Computed values

compound  symmetry  system  theory  remark  result
TeSe2  Cmmm  -  DFT-LDA  doubtful: it includes the strain energy of another functional's geometry  total energy with respect to the C2 structure 58.45 meV/atom
NbS2  P6_3mc  -  HSE06 hybrid DFT  -  maximum absolute site-projected moment within Nb spheres 0.50 Bohr magnetons
TiMn2  R-3m  double counting: fixed, bands: r2scan, kelvin: 600  r²SCAN+DMFT at 600 K with a fixed double counting  -  share of the density of states projected onto magnetic ions at the poorer gap edge in dynamical mean-field theory (0 if there is no gap or a wide band sets it) 0.00 %
Ho3Co2Ge4  C2/m  -  r2SCAN meta-GGA  -  formation enthalpy -0.7 eV per atom